Calculated properties

compound  space group  case  method  remark  E_form (E_F at midgap) [eV]
ekanite (Ca2ThSi8O20)  -  Al substituting for Si (Al_Si), Δμ at the growth limit of lowest defect ΔH_f  r2SCAN with HSE06 band edges  -  0.34
AgMg2InSe4  Cm, No. 8  missing Mg atom (v_Mg), lattice site 2a (0.23 0 0.58), growth environment most favourable for its incorporation  r2SCAN+rVV10 with HSE06 band edges  -  1.08
magnesium nitride (Mg3N2)  Ia-3, No. 206  missing Mg atom (v_Mg), Δμ at the growth limit of lowest defect ΔH_f  r2SCAN with HSE06 band edges  -  4.41
BiSbTe3  P2/m, No. 10  missing Te atom (v_Te), 2n site at (0.28, 0.5, 0.36), growth conditions most favorable to the defect  r2SCAN+rVV10 with HSE06 band edges  further charges may be stable  1.45
Ba2LaSbO6  R-3, No. 148  missing Ba atom (v_Ba), Δμ at the growth limit of lowest defect ΔH_f  r2SCAN with HSE06 band edges  further charges may be stable  -0.36
BaSrTiS4  P21/m, No. 11  missing S atom (v_S), 2e site at (0.92, 0.25, 0.64), most favorable growth conditions for the defect  r2SCAN+rVV10 with HSE06 band edges  further charges may be stable  1.14
Bi4Cu4S9  Pnma, No. 62  F substituting for S (F_S), Wyckoff 4c, x = 0.03, y = 0.25, z = 0.88, in the chemical potential limit that most favors the defect  r2SCAN with HSE06 band edges  -  0.61
Ba8Al10O5(BO3)12  P-1  Al on B's site, site 2i at 0.4 0.72 0.65, in the growth that favours it most  r2SCAN with HSE06 band edges  -  0.91
BaAg2MgV2O8  P-3, No. 147  missing Ba atom (Va_Ba), equilibrated with the crystal's decomposition phases  r2SCAN with HSE06 band edges  further charges may be stable  -0.09
Na6MgS4  P63mc, No. 186  Mg interstitial (Mg_i), Δμ at the growth limit of lowest defect ΔH_f  r2SCAN with HSE06 band edges  further charges may be stable  -0.73
CuGa3As2Te2  P-4m2, No. 115  antisite Ga on the Cu sublattice (Ga_Cu), Δμ at the growth limit of lowest defect ΔH_f  r2SCAN+rVV10 with HSE06 band edges  further charges may be stable  1.23
Cu2CdSnTe3S  Cm  Te on S's site, in the growth that favours it most  r2SCAN+rVV10 with HSE06 band edges  -  -0.03
Sr4Cu2O7  P21/c  Sr vacancy, site 4e at 0.29 0.73 0.44, in equilibrium with the phases into which the crystal would decompose  r2SCAN with HSE06 band edges  further charges may be stable  3.48
LaCuOSe  P4/nmm  Mg on La's site, in the growth that favours it most  r2SCAN with HSE06 band edges  -  0.19
SrBe2N2  I4/mcm, No. 140  S substituting for N (S_N), Δμ at the growth limit of lowest defect ΔH_f  r2SCAN with HSE06 band edges  -  2.50
Al4Sb3As  P-43m  interstitial H, in the growth that favours it most  r2SCAN+rVV10 with HSE06 band edges  -  1.75